Simulation summary

We ran HSE on tolovkite (IrSbS) [P213] and found that its valence band complexity factor Nv*K* from HSE06 is 5.8, its smallest principal hole effective mass (HSE06) is 0.45 mₑ, its largest eigenvalue of the HSE06 hole effective mass tensor is 0.45 mₑ, its minimum vertical separation between the two highest valence bands near the VBM (HSE06) is 0.19 eV, its assured p-type complexity factor at the HSE06 level is 5.8 and its assured hole density-of-states effective mass (HSE06) is 1.44 mₑ.

We ran r²SCAN on Au2PdSr2 [C2/m] and found that its absorption cross section per unit volume of a small sphere in water from 400 to 700 nm is 25 μm²/μm³ and its absorption cross section per unit volume of a small sphere in water from 700 to 1350 nm is 10 μm²/μm³.

We ran r²SCAN on Cs2UO4 [I4/mmm] (at 600 K) and found that its median speed of heat-carrying phonons along the lowest-κ direction is 1.7 km/s and its median heat-carrier lifetime in the least thermally conductive direction is 3.0 ps.

We ran r2SCAN+rVV10 on NiRhTe4 [P2/m] and found that its shear modulus G is 27.2 GPa, its Young modulus is 70.4 GPa, its ν is 0.29, its ρ_calc is 7.95 g/cm³, its incompressibility K is 50.8 GPa and its universal anisotropy index (5G_V/GR + KV/KR − 6) is 1.2.

When AlZn4Cu4 [I4/mmm] is calculated with r²SCAN, the Cu-site Vzz is -0.74 ×10²¹ V/m², the copper electric field gradient (EFG) asymmetry parameter is 0.44, the abs(CQ) for Cu is 3.96 MHz, the highest Cu NQR frequency is 2.04 MHz, the Zn-site Vzz is 0.87 ×10²¹ V/m² and the zinc electric field gradient (EFG) asymmetry parameter is 0.31.

We ran r2SCAN+rVV10 on tetragonal PbF4(001)/rhombohedral NiBr2(0001) and found that its work of interfacial separation is 0.20 J/m2, its shortest nearest-neighbour distance across the interface is 3.02 Å and its interfacial dipole is 1.85 eV.

When elpasolite YNaCs2F6 is calculated with r²SCAN, the maximum phonon frequency is 468 1/cm, the DOS-weighted average phonon frequency ωav is 186 1/cm, the equivalent Debye temperature for the first phonon frequency moment is 356 K, the largest gap in the vibrational density of states (VDOS) is 105 1/cm, the E_ZPE is 34.5 meV per atom and the constant-volume specific heat capacity at 298 K is 0.465 J/(g K).

We ran r2SCAN+rVV10 on TiIn3Y3Te8 [R-3m] and found that its total spin mag. moment incl. SO coupling is 0.34 μB per formula unit.

We ran r2SCAN+rVV10 on orthorhombic NbB(010)/orthorhombic TiSi(210) and found that its work of interfacial separation is 3.82 J/m2, its shortest nearest-neighbour distance across the interface is 2.30 Å and its work function difference (NbB minus TiSi) is -0.564 eV.

When TaCr2Tl2Se6 [C2/m] is calculated with r2SCAN+rVV10, the net magnetization is 0.30 T and the spin polarization at the Fermi level is 100 %.

When a neutral Ni vacancy in NiTa2O6 [P42/mnm] (Ni-rich) is calculated with r2SCAN+U, the ΔM_tot is 0.0 μ_B.

We ran r2SCAN+rVV10 on GaLaSe2 [Pm] and found that its electron DOS mass mde is 0.89 mₑ, its Nc at 300 K is 2.1e+19 cm^-3, its energy distance from the lowest conduction band to the next is 0.96 eV, its hole effective mass mp* is 0.42 mₑ, its density-of-states mass md* for holes is 0.43 mₑ and its valence-band effective DOS at 300 K is 7e+18 cm^-3.

When SnAu6Y [C2/m] is calculated with r²SCAN, the mean atoms-in-molecules (AIM) basin volume for Y is 13.7 Å^3, the mean atoms-in-molecules (AIM) basin volume for Au is 20.6 Å^3 and the mean atoms-in-molecules (AIM) basin volume for Sn is 17.6 Å^3.

We ran r²SCAN on a Zr atom occupying a Nb lattice site in Ru3Nb2Ca [P4/mmm] (sublattice concentration 1/8) and found that its D(E) averaged from about 0.4 eV below to about 0.4 eV above EF is 0.432 states/eV per atom.

When CuZr4Ge [I422] is calculated with r2SCAN with the coupling to phonons, the Sommerfeld coefficient γ (r2SCAN, SOC-corrected where applicable) is 33.60 mJ/(mol K²).

When Cu3In [Pmmn] is calculated with r²SCAN, the mean atoms-in-molecules (AIM) basin volume for Cu is 12.9 Å^3 and the mean atoms-in-molecules (AIM) basin volume for In is 16.6 Å^3.

We ran r²SCAN on Pt3La2Si5 [Ibam] and found that its magnetic moment per atom is 0.00 μ_B/atom.

We ran WC on HfW2VC4 [I4/mmm] and found that its calculated band gap is 0.00 eV.

When Ga2MgGeN4 [I-42m] is calculated with DD-r2SCANH+SOC, the calculated direct band gap is 4.017 eV.

When PdNb2 [Fmmm] ((100) plane strained biaxially by -1%) is calculated with r2SCAN+rVV10, the calculated band gap is 0.00 eV.

As measured, NiS (P63/mmc) has a formation enthalpy of -92.8 kJ/mol (NiAs type, 298 K). When alpha-NiS [P63/mmc] is calculated with r²SCAN, the E_f is -0.49 eV atom⁻¹.

When hole carriers in microcline AlKSi3O8 is calculated with HSE06 + SOC (remark: The holes are so heavy that they may hop rather than move in bands, which the calculation assumes), the Seebeck coefficient S at T = 300 K and doping concentration 1e+18 cm⁻³ is 724 μV/K, the Seebeck coefficient S at T = 300 K and doping concentration 1e+19 cm⁻³ is 525 μV/K, the Seebeck coefficient S at T = 300 K and doping concentration 1e+20 cm⁻³ is 327 μV/K and the Seebeck coefficient S at T = 300 K and doping concentration 1e+21 cm⁻³ is 127 μV/K.

When the Mössbauer signal from 155Gd nuclei in GdCI [C2/m] is calculated with r2SCAN+rVV10, the Gd isomer shift relative to the SmPd3 source is 0.59 mm/s, the quadrupole coupling eQV_zz at the Gd site is -5.33 mm/s, the Gd-site Vzz is -12.1 ×10²¹ V/m² and the gadolinium electric field gradient (EFG) asymmetry parameter is 0.34.

When Rh5Nb [Cmmm] is calculated with r²SCAN, the niobium 4d density of states at the Fermi energy per eV per niobium atom is 0.24 and the rhodium 4d density of states at the Fermi energy per eV per rhodium atom is 0.76.